| compound | space group | system | theory | result |
|---|---|---|---|---|
| RbOF | I4mm | - | r2SCAN meta-GGA | net magnetic moment μ 0.0 μB per atom |
| monoclinic KPbCuBr5 (potassium lead copper bromide) | C2/c | - | r2SCAN+U+rVV10 | electric field gradient (EFG) V_zz at potassium nuclei 1.67 ×10²¹ V/m²; quadrupole asymmetry parameter for potassium 0.71; magnitude of e²qQ/h at the K site 2.43 MHz; highest NQR transition frequency for K 1.31 MHz; electric field gradient (EFG) V_zz at lead nuclei -13.2 ×10²¹ V/m²; quadrupole asymmetry parameter for lead 0.48 |
| rhombohedral CaZr2O2N2 | R-3m | - | HSE06 hybrid DFT | calculated minimum direct band gap 3.01 eV |
| AgVI3 | R-3 | - | r2SCAN+U+rVV10 shifted to the HSE06 gap | E_onset (direct absorption, α = 1/μm) 3.57 eV; calculated offset of the absorption onset above the band gap 0.24 eV; E_onset (direct absorption, α = 10/μm) 4.12 eV; 589 nm absorption coefficient due to k-conserving transitions 0.00 per μm; ideal solar cell efficiency for a 0.5 μm thick absorber with direct absorption only 0.9 % |
| rhombohedral Mg2CdSnS4 (magnesium cadmium tin sulfide) | R3m | lattice parameters set to Mg2CdZnS4 values | r2SCAN meta-GGA | lowest zone-centre optic mode frequency (negative when imaginary) 77.35 cm^-1 |
| LaPdSi | P-6m2 | +1.2% uniaxial strain along [1-100] | AM05 | average volume per atom 22 Å^3/atom |
| trigonal TlBeSbCl6 | P3 | - | HSE06 hybrid DFT | calculated minimum direct band gap 4.78 eV; calculated SOC-corrected band gap 4.55 eV; calculated direct gap E_g,dir with spin-orbit coupling included 4.61 eV |
| orthorhombic Ti3SnO8 (titanium tin oxide) | Cmmm | - | derived from r2SCAN and from AFQMC on cohesion (with the RPA's size correction) | cohesive energy density from auxiliary-field quantum Monte Carlo 0.568 eV/Å³ |